First-principles data

With r²SCAN, we obtain for HoOsGa₃ in Pm3̄m, No. 221 a cell volume V (Z = 3) of 258.2 Å³ and a volume per atom of 17.21 Å³.
With r²SCAN, we obtain for CsCl-type CoSi a cell volume V of 21.06 Å³, a number of formula units Z of 1 and a volume per atom of 10.53 Å³.
With r²SCAN, we obtain for Hf2Sn2O in P-3m1 a cell volume V of 100.9 Å³ and a number of atoms in the cell of 5.
Calculations on HfTiV₂O₈ in Cmm2, No. 35 with r²SCAN yield a cell volume V of 256.8 Å³, a number of atoms in the cell of 24 and a volume per atom of 10.70 Å³.
Calculations on InGa₃AsSb₃ in Amm2, No. 38 with r2SCAN+D3(BJ) yield a cell volume V of 453.4 Å³, a number of formula units Z of 2 and a volume per atom of 28.34 Å³.
Calculations on InGa₄As₃Sb₂ in R3m, No. 160 with PET-OMat-S (machine-learned potential) yield a cell volume V (hexagonal axes, 30 atoms) of 824.0 Å³.
Calculations on NdCdTl in P6₃/mmc, No. 194 with r²SCAN yield a cell volume V (Z = 2) of 161.0 Å³ and a volume per atom of 26.84 Å³.
With r²SCAN, we obtain for Li₇TcO₆ in R3, No. 146 a cell volume V (hexagonal axes) of 374.6 Å³, a number of formula units Z of 3 and a volume per atom of 8.920 Å³.